IrCo2Ag (P4/mmm) by GGA-PBE -> unit cell volume 54.55 Å³, number of formula units Z 1, volume per atom 13.64 Å³